First-principles data

With DFT (r2SCAN), we obtain for Hf4GeSb7 (Pm) (remark: metallic, and in good metals electrons carry most of the heat) a bulk over shear modulus of 1.63, a longitudinal sound speed of 4.21 km/s, a transverse sound speed of 2.45 km/s, a mean sound speed of 2.71 km/s, a Debye temperature of 284 K and a minimum lattice thermal conductivity of 0.62 W/(m K).

With DFT (r2SCAN), we obtain for Fe2AsS3 (Pm) a bulk over shear modulus of 1.21, a longitudinal sound speed of 7.33 km/s, a transverse sound speed of 4.59 km/s, a mean sound speed of 5.06 km/s, a Debye temperature of 622 K and a minimum lattice thermal conductivity of 1.6 W/(m K).

With DFT (r2SCAN), we obtain for Al2Au3Ti4 (C2/m) (remark: metallic, and in good metals electrons carry most of the heat) a bulk over shear modulus of 2.37, a longitudinal sound speed of 4.63 km/s, a transverse sound speed of 2.41 km/s, a mean sound speed of 2.69 km/s, a Debye temperature of 315 K and a minimum lattice thermal conductivity of 0.81 W/(m K).

Calculations on BaAg2S2 (P-3m1) with DFT (r2SCAN) yield a bulk over shear modulus of 2.87, a longitudinal sound speed of 3.76 km/s, a transverse sound speed of 1.83 km/s, a mean sound speed of 2.06 km/s, a Debye temperature of 212 K and a minimum lattice thermal conductivity of 0.50 W/(m K).

Calculations on LaCuZnP2 (P3m1) with DFT (r2SCAN) yield a bulk over shear modulus of 2.25, a longitudinal sound speed of 5.03 km/s, a transverse sound speed of 2.66 km/s, a mean sound speed of 2.97 km/s, a Debye temperature of 329 K and a minimum lattice thermal conductivity of 0.80 W/(m K).

With DFT (r2SCAN), we obtain for Al2Zn13 (R-3m) (remark: metallic, and in good metals electrons carry most of the heat) a bulk over shear modulus of 2.84, a longitudinal sound speed of 4.24 km/s, a transverse sound speed of 2.08 km/s, a mean sound speed of 2.33 km/s, a Debye temperature of 272 K and a minimum lattice thermal conductivity of 0.72 W/(m K).

With DFT (r2SCAN), we obtain for AlTiPt2 (Pmmm) (remark: metallic, and in good metals electrons carry most of the heat) a bulk over shear modulus of 2.58, a longitudinal sound speed of 4.89 km/s, a transverse sound speed of 2.47 km/s, a mean sound speed of 2.77 km/s, a Debye temperature of 335 K and a minimum lattice thermal conductivity of 0.90 W/(m K).

With DFT (r2SCAN), we obtain for L21 SnPd2Yb (remark: metallic, and in good metals electrons carry most of the heat) a bulk over shear modulus of 3.53, a longitudinal sound speed of 3.71 km/s, a transverse sound speed of 1.68 km/s, a mean sound speed of 1.90 km/s, a Debye temperature of 212 K and a minimum lattice thermal conductivity of 0.55 W/(m K).

With DFT (r2SCAN), we obtain for CoTi5 (P63/mmc) (remark: metallic, and in good metals electrons carry most of the heat) a bulk over shear modulus of 2.36, a longitudinal sound speed of 6.10 km/s, a transverse sound speed of 3.17 km/s, a mean sound speed of 3.55 km/s, a Debye temperature of 420 K and a minimum lattice thermal conductivity of 1.1 W/(m K).

With r2SCAN+rVV10, we obtain for GaZn2AgTe4 (I-42m) a bulk over shear modulus of 2.41, a longitudinal sound speed of 3.68 km/s, a transverse sound speed of 1.91 km/s, a mean sound speed of 2.13 km/s, a Debye temperature of 207 K and a minimum lattice thermal conductivity of 0.44 W/(m K).

With DFT (r2SCAN), we obtain for WPd2Pt3 (Cmmm) (remark: metallic, and in good metals electrons carry most of the heat) a bulk over shear modulus of 2.58, a longitudinal sound speed of 4.64 km/s, a transverse sound speed of 2.35 km/s, a mean sound speed of 2.63 km/s, a Debye temperature of 317 K and a minimum lattice thermal conductivity of 0.85 W/(m K).

Calculations on Hf2Sc3N4 (C2/m) with DFT (r2SCAN) (remark: metallic, and in good metals electrons carry most of the heat) yield a bulk over shear modulus of 1.48, a longitudinal sound speed of 6.77 km/s, a transverse sound speed of 4.03 km/s, a mean sound speed of 4.47 km/s, a Debye temperature of 568 K and a minimum lattice thermal conductivity of 1.5 W/(m K).

Calculations on RhScAs (P-62m) with DFT (r2SCAN) (remark: metallic, and in good metals electrons carry most of the heat) yield a bulk over shear modulus of 2.38, a longitudinal sound speed of 5.71 km/s, a transverse sound speed of 2.96 km/s, a mean sound speed of 3.31 km/s, a Debye temperature of 389 K and a minimum lattice thermal conductivity of 1.0 W/(m K).

Calculations on PtLa4TeSe2 (P2/m) with r2SCAN+rVV10 (remark: metallic, and in good metals electrons carry most of the heat) yield a bulk over shear modulus of 2.20, a longitudinal sound speed of 3.83 km/s, a transverse sound speed of 2.04 km/s, a mean sound speed of 2.28 km/s, a Debye temperature of 219 K and a minimum lattice thermal conductivity of 0.46 W/(m K).

Calculations on Pt8Y2As (Amm2) with DFT (r2SCAN) (remark: metallic, and in good metals electrons carry most of the heat) yield a bulk over shear modulus of 3.12, a longitudinal sound speed of 4.00 km/s, a transverse sound speed of 1.90 km/s, a mean sound speed of 2.13 km/s, a Debye temperature of 241 K and a minimum lattice thermal conductivity of 0.62 W/(m K).

Calculations on HgTlCl3 (Pnma) with r2SCAN+rVV10 yield a bulk over shear modulus of 2.35, a longitudinal sound speed of 2.26 km/s, a transverse sound speed of 1.18 km/s, a mean sound speed of 1.32 km/s, a Debye temperature of 131 K and a minimum lattice thermal conductivity of 0.29 W/(m K).

Calculations on GaCu4Y (F-43m) with DFT (r2SCAN) (remark: metallic, and in good metals electrons carry most of the heat) yield a bulk over shear modulus of 2.43, a longitudinal sound speed of 4.87 km/s, a transverse sound speed of 2.51 km/s, a mean sound speed of 2.81 km/s, a Debye temperature of 342 K and a minimum lattice thermal conductivity of 0.92 W/(m K).

Calculations on RhCo3Mn4 (I4/mmm) with DFT (r2SCAN) (remark: metallic, and in good metals electrons carry most of the heat) yield a bulk over shear modulus of 1.90, a longitudinal sound speed of 6.22 km/s, a transverse sound speed of 3.46 km/s, a mean sound speed of 3.85 km/s, a Debye temperature of 499 K and a minimum lattice thermal conductivity of 1.4 W/(m K).

Calculations on TiMo5Si2 (P-4m2) with DFT (r2SCAN) (remark: metallic, and in good metals electrons carry most of the heat) yield a bulk over shear modulus of 1.77, a longitudinal sound speed of 7.19 km/s, a transverse sound speed of 4.08 km/s, a mean sound speed of 4.54 km/s, a Debye temperature of 553 K and a minimum lattice thermal conductivity of 1.4 W/(m K).

With DFT (r2SCAN), we obtain for Zn2CuCa2P3 (P63/mmc) a bulk over shear modulus of 1.46, a longitudinal sound speed of 6.02 km/s, a transverse sound speed of 3.60 km/s, a mean sound speed of 3.98 km/s, a Debye temperature of 447 K and a minimum lattice thermal conductivity of 1.0 W/(m K).

With DFT (r2SCAN), we obtain for Al2Pt4HfSc (P-6m2) (remark: metallic, and in good metals electrons carry most of the heat) a bulk over shear modulus of 2.89, a longitudinal sound speed of 4.50 km/s, a transverse sound speed of 2.19 km/s, a mean sound speed of 2.46 km/s, a Debye temperature of 285 K and a minimum lattice thermal conductivity of 0.75 W/(m K).

Calculations on Al4PtCoY2 (Amm2) with DFT (r2SCAN) (remark: metallic, and in good metals electrons carry most of the heat) yield a bulk over shear modulus of 1.82, a longitudinal sound speed of 5.35 km/s, a transverse sound speed of 3.01 km/s, a mean sound speed of 3.35 km/s, a Debye temperature of 377 K and a minimum lattice thermal conductivity of 0.90 W/(m K).

With r2SCAN+rVV10, we obtain for YBa2Se3 (P-3m1) (remark: metallic, and in good metals electrons carry most of the heat) a bulk over shear modulus of 1.74, a longitudinal sound speed of 4.19 km/s, a transverse sound speed of 2.39 km/s, a mean sound speed of 2.65 km/s, a Debye temperature of 252 K and a minimum lattice thermal conductivity of 0.51 W/(m K).

With DFT (r2SCAN), we obtain for Y5CaS6 (C2/m) (remark: metallic, and in good metals electrons carry most of the heat) a bulk over shear modulus of 1.82, a longitudinal sound speed of 6.05 km/s, a transverse sound speed of 3.41 km/s, a mean sound speed of 3.79 km/s, a Debye temperature of 407 K and a minimum lattice thermal conductivity of 0.93 W/(m K).

Calculations on Ag4Sr3Ge2 (C2/m) with DFT (r2SCAN) (remark: metallic, and in good metals electrons carry most of the heat) yield a bulk over shear modulus of 2.34, a longitudinal sound speed of 3.54 km/s, a transverse sound speed of 1.85 km/s, a mean sound speed of 2.07 km/s, a Debye temperature of 207 K and a minimum lattice thermal conductivity of 0.46 W/(m K).

With r2SCAN+rVV10, we obtain for MoWTe2Se2 (P3m1) a bulk over shear modulus of 1.34, a longitudinal sound speed of 3.31 km/s, a transverse sound speed of 2.02 km/s, a mean sound speed of 2.23 km/s, a Debye temperature of 234 K and a minimum lattice thermal conductivity of 0.51 W/(m K).

Calculations on Zn3(PO4)2 (zinc phosphate) (P21/c) with DFT (r2SCAN) yield a bulk over shear modulus of 2.27, a longitudinal sound speed of 5.63 km/s, a transverse sound speed of 2.97 km/s, a mean sound speed of 3.32 km/s, a Debye temperature of 442 K and a minimum lattice thermal conductivity of 1.3 W/(m K).

With DFT (r2SCAN), we obtain for Zn2Rh3Ta (Cmmm) (remark: metallic, and in good metals electrons carry most of the heat) a bulk over shear modulus of 2.78, a longitudinal sound speed of 5.11 km/s, a transverse sound speed of 2.52 km/s, a mean sound speed of 2.83 km/s, a Debye temperature of 348 K and a minimum lattice thermal conductivity of 0.96 W/(m K).

Calculations on C14H14CdN2O5 (P-1) with r2SCAN+rVV10 yield a bulk over shear modulus of 2.50, a longitudinal sound speed of 3.88 km/s, a transverse sound speed of 1.98 km/s, a mean sound speed of 2.22 km/s, a Debye temperature of 313 K and a minimum lattice thermal conductivity of 0.98 W/(m K).

With DFT (r2SCAN), we obtain for CoMg8 (I4/mmm) (remark: metallic, and in good metals electrons carry most of the heat) a bulk over shear modulus of 1.85, a longitudinal sound speed of 5.62 km/s, a transverse sound speed of 3.15 km/s, a mean sound speed of 3.50 km/s, a Debye temperature of 381 K and a minimum lattice thermal conductivity of 0.88 W/(m K).

With DFT (r2SCAN), we obtain for Ga2AgRhLa (P4/nmm) (remark: metallic, and in good metals electrons carry most of the heat) a bulk over shear modulus of 2.93, a longitudinal sound speed of 4.14 km/s, a transverse sound speed of 2.01 km/s, a mean sound speed of 2.26 km/s, a Debye temperature of 247 K and a minimum lattice thermal conductivity of 0.62 W/(m K).

Calculations on MnCr2MoO8 (Cmmm) with r2SCAN+U (remark: metallic, and in good metals electrons carry most of the heat) yield a bulk over shear modulus of 2.09, a longitudinal sound speed of 8.46 km/s, a transverse sound speed of 4.58 km/s, a mean sound speed of 5.11 km/s, a Debye temperature of 705 K and a minimum lattice thermal conductivity of 2.1 W/(m K).